Computed values

Pd3Au2Zn in Cmmm; r2SCAN meta-GGA; average volume per atom 15.6 Å³/atom
orthorhombic Cs2 F6 U1 in Immm, #71; r2SCAN+U; U spin moment magnitude (with SOC) 1.59 Bohr magnetons; net μ_spin (SOC) 1.91 μB per formula unit
triclinic C7H10OS4Si in P-1, #2; r2SCAN+rVV10; electron effective mass at 13° from the normal to the ab plane 1.8 m_e; conduction-band effective mass at 9° from [1−10] 3.4 m_e; conduction-band effective mass at 18° from [110] 6.8 m_e
tetragonal Cd1 N2 Si1 in I-42d, #122, (001)-plane biaxial strain: -0.75%; HSE06 hybrid DFT; calculated band-gap energy 3.05 eV
trigonal Cu2 Ge2 La1 Sc1 in P-3m1, #164; r2SCAN meta-GGA (remark: metallic, and in good metals electrons carry most of the heat); bulk-to-shear modulus ratio 1.60; longitudinal speed of sound 5.15 km/s; transverse sound velocity 3.01 km/s; vm 3.33 km/s; ΘD 372 K; minimal lattice thermal conductivity (k_min) 0.87 W m⁻¹ K⁻¹
tetragonal In6 Pt4 Y1 in I-42m, #121; r2SCAN meta-GGA; free-carrier plasma frequency 2.89 eV; Fermi velocity vF (rms) 6.30 ×10⁵ m/s; ρ·λ 38.0 ×10⁻¹⁶ Ω m²; minimum unscreened plasma frequency 2.58 eV; Drude plasma energy (maximum over directions) 3.04 eV; ρλ product along the best axis 34.9 ×10⁻¹⁶ Ω m²
tetragonal Al1 Ir1 Pd1 Ti1 in I-4m2, #119; r2SCAN meta-GGA; wavelength at the reflectance minimum 520 nm; reflectivity at the dip 50 %
rhombohedral F42 Mg7 Po1 Si6 in R-3, #148, (12-32) surface; r2SCAN meta-GGA; surface energy per unit area 0.70 J m⁻²